DFT results

Q: What does r2SCAN+rVV10 give for AlCa2Sr (#123)?
A: The unit cell volume (Z = 1) is 146.4 Å³.

Task: estimate the GGA-PBEsol result for ZnCdHgAsI3 (Pm).
Answer: unit cell volume (Z = 1) 244.9 Å³

Q: What does PET-OMat-S (machine-learned potential) give for InGeP (#160)?
A: The unit cell volume (hexagonal axes) is 213.9 Å³, the number of formula units Z is 3 and the volume per atom is 23.76 Å³.

Q: What does r²SCAN give for Sn2CuAg (#164)?
A: The unit cell volume is 83.55 Å³ and the number of formula units Z is 1.

Task: estimate the r²SCAN result for Pt2Fe4Y (#136).
Answer: unit cell volume (14 atoms) 224.4 Å³

Task: estimate the r²SCAN result for Ru2Tm5 (#15).
Answer: unit cell volume 679.0 Å³, number of formula units Z 4 and volume per atom 24.25 Å³

Q: What does r²SCAN give for GaNbO4 (I-4m2)?
A: The unit cell volume (12 atoms) is 145.5 Å³.

Task: estimate the r²SCAN result for Al5N3As2 (#5).
Answer: unit cell volume (20 atoms) 285.8 Å³ and volume per atom 14.29 Å³

Task: estimate the GGA-PBEsol result for Ag2H (#164).
Answer: unit cell volume 36.35 Å³, number of formula units Z 1 and volume per atom 12.12 Å³

Task: estimate the r2SCAN+rVV10 result for AuCs6SbTe (#174).
Answer: unit cell volume (9 atoms) 451.6 Å³

Q: What does PET-OMAD-S (machine-learned potential) give for Y2Ge2Te7 (C2/m)?
A: The unit cell volume is 755.6 Å³ and the number of atoms in the cell is 22.

Q: What does r²SCAN give for Be2GeSiAs4 (I-4)?
A: The unit cell volume is 310.2 Å³ and the number of atoms in the cell is 16.

Q: What does BEEF-vdW give for Hf2Al3YN4 (#8)?
A: The unit cell volume (Z = 2) is 262.2 Å³.

Task: estimate the optB86b-vdW result for PdSO3 (P21/m).
Answer: unit cell volume (Z = 2) 144.2 Å³

Q: What does GGA-PBEsol give for CuBiO2 (#12)?
A: The unit cell volume (Z = 4) is 269.4 Å³ and the volume per atom is 16.84 Å³.

Task: estimate the r²SCAN result for Zr3Bi (P63/mmc).
Answer: unit cell volume 183.8 Å³, number of formula units Z 2 and volume per atom 22.97 Å³

Q: What does r²SCAN give for Ta15MnZn8N32 (#1)?
A: The unit cell volume is 660.8 Å³ and the number of formula units Z is 1.

Task: estimate the GGA-PBEsol result for TeSeO4 (#20).
Answer: unit cell volume (24 atoms) 335.9 Å³

Task: estimate the r²SCAN result for W2GaAlLu2O12 (#147).
Answer: unit cell volume 201.1 Å³, number of formula units Z 1 and volume per atom 11.17 Å³

Q: What does r²SCAN give for Co9NiIr2 (P-62m)?
A: The unit cell volume (12 atoms) is 137.4 Å³.

Q: What does r2SCAN+rVV10 give for Bi25O24Cl27 (Cm)?
A: The unit cell volume (Z = 2) is 3572 Å³.

Task: estimate the r²SCAN result for ScLuSi2O7 (#5).
Answer: unit cell volume (Z = 2) 264.9 Å³

Q: What does GGA-PBE give for zinc-blende BN?
A: The unit cell volume (8 atoms) is 47.58 Å³.

Task: estimate the GGA-PBEsol result for Al5NiRh2Ru2 (#99).
Answer: unit cell volume 128.8 Å³ and number of atoms in the cell 10

Q: What does HSE give for Ga3ZnCu4 (#166)?
A: The unit cell volume (hexagonal axes) is 324.7 Å³, the number of formula units Z is 3 and the volume per atom is 13.53 Å³.

Q: What does r2SCAN+rVV10 give for BAsO3 (P-1)?
A: The unit cell volume (Z = 2) is 129.6 Å³.

Task: estimate the r2SCAN+rVV10 result for Be3N2 (R3m).
Answer: unit cell volume (hexagonal axes) 101.2 Å³ and number of formula units Z 3

Q: What does GFN1-xTB (tight binding) give for MoTiSe4 (#187) (remark: doubtful: it relaxed to a cell whose proportions differ from the given one's by over 8%)?
A: The unit cell volume is 119.1 Å³ and the number of formula units Z is 1.

Q: What does MACE-MPA-0 (machine-learned potential) give for zinc-blende SiGe?
A: The unit cell volume is 173.6 Å³ and the number of formula units Z is 4.

Q: What does PET-OMat-S (machine-learned potential) give for Ti4C3N (#166)?
A: The unit cell volume (hexagonal axes, 24 atoms) is 241.2 Å³.

Task: estimate the HSE result for Ga2In (#139) (remark: doubtful: the k-mesh, or the interpolation on it, may be too coarse).
Answer: unit cell volume 128.5 Å³ and number of atoms in the cell 6

Q: What does r²SCAN give for Mg2ZrO4 (C2/m)?
A: The unit cell volume is 180.0 Å³ and the number of atoms in the cell is 14.